{"compound": "A-site-ordered perovskite AgCu₃V₄O₁₂", "method": "r2SCAN meta-GGA", "remark": "In frozen waves, with the same functional and other k-points, the mode nearest to the one at 7 cm⁻¹ lies at 12i, so that frequency is doubtful", "K [GPa]": 241}